First-principles data

| Formula | Space group | Functional | Computed bandgap [eV] |
|---|---|---|---|
| Y4Ta2O11 | P-1 | M05 | 6.49 |